Computed values

CsCl-type IrY / B3LYP / spin moment of Ir 0.29 μB